1. SrAuP (P63/mmc, hexagonal): r²SCAN unit-cell volume (6 atoms) 138.8 Å³